DFT results

Within PBE+U, copper chromium vanadium oxide (CuCrV3O10) [#12] (remark: another spin order may be lower) is found to have a magnetic moment of 2.00 μB per formula unit.
Within r2SCAN+U, zinc chromium oxide (Zn3Cr3O8) [#166] is found to have a magnetic moment of 8.00 μB per formula unit.
Within r2SCAN, intermetallic YPt3In [#163] is found to have a magnetic moment of 0.00 μB per formula unit.
Within r2SCAN, CaAg5Al7 [Imm2] is found to have a magnetic moment of 0.00 μB per formula unit.
Within PBE, Heusler Rh2MnPb is found to have a magnetic moment of 4.82 μB per formula unit.
Within PBE, lithium vanadium chloride (LiVCl4) [#109] (remark: another spin order may be lower) is found to have a magnetic moment of 2.00 μB per formula unit.
VNbO4 [Pmn21] was studied in PBE (remark: another spin order may be lower), where its magnetic moment equals 1.98 μB per formula unit.
radium lead telluride (Ra5Pb2Te4) [#166] was studied in optB86b-vdW, where its magnetic moment equals 0.00 μB per formula unit.
Within r2SCAN, copper magnesium zinc oxide (CuMg30ZnO32) [#123] is found to have a magnetic moment of 1.00 μB per formula unit.
Within r2SCAN, intermetallic MgNiGa [#129] (remark: the magnetic order is undecided) is found to have a magnetic moment of 0.00 μB per formula unit.
Within r2SCAN, lithium manganese indium sulfide (Li2MnInS4) [#10] is found to have a magnetic moment of 4.0 μB per formula unit.
Within r2SCAN, Ba2O(O2) [#129] is found to have a magnetic moment of 0.00 μB per formula unit.